| crystal | functional | volume of the unit cell (Z = 3) [Å³] |
|---|---|---|
| hexagonal Pd₂Ge | DFT-PBE | 140.0 |